DFT results

* GaPO4 [I-4, #82]: PBE unit cell volume 187.2 Å³, number of formula units Z 2
* CsBaSb [P4/nmm, #129]: r2SCAN+rVV10 unit cell volume (6 atoms) 309.4 Å³, volume per atom 51.57 Å³
* Ag [Fm-3m, #225]: PET-MAD-S 1.6 (machine-learned potential) cell volume (4 atoms) 69.85 Å³
* Ba2SrTi3O9 [Cm, #8]: r²SCAN volume of the unit cell 378.9 Å³, number of formula units Z 2, volume per atom 12.63 Å³
* Nb2WSi6 [C222, #21]: HSE06 cell volume (Z = 2) 252.3 Å³
* C6F4Cl2 [P2_1/c, #14]: rVV10 volume of the unit cell (Z = 2) 358.7 Å³, volume per atom 14.94 Å³
* Ba2SnAl [Cm, #8]: r²SCAN cell volume 350.6 Å³, number of formula units Z 2, volume per atom 43.82 Å³
* Sc4CNO2 [I4/mmm]: r²SCAN unit cell volume (16 atoms) 183.4 Å³, volume per atom 11.46 Å³
* NbIr3 [Pm-3m]: r2SCAN+rVV10 cell volume V (Z = 1) 59.60 Å³
* In2Pa2S5 [Cmce, #64]: r2SCAN+rVV10 unit cell volume 879.5 Å³, number of formula units Z 4, volume per atom 24.43 Å³
* WV3C4 [Amm2, #38]: r2SCAN+SOC cell volume V 187.3 Å³, number of atoms in the cell 16
* Ni2CuIn3 [P-3m1]: HSE06 volume of the conventional unit cell 93.80 Å³, number of atoms in the cell 6
* TiNbGaC [R-3m]: r²SCAN volume of the unit cell (hexagonal axes) 338.4 Å³, number of formula units Z 6
* Nb3W [Pm-3n, #223]: r²SCAN volume of the conventional unit cell (Z = 2) 142.1 Å³
* ZrTi2S3Se3 [P3m1]: rVV10 unit cell volume 200.4 Å³, number of formula units Z 1
* Ba2CaSr3F6 [C2/m, #12]: PBEsol unit-cell volume 608.5 Å³, number of atoms in the cell 24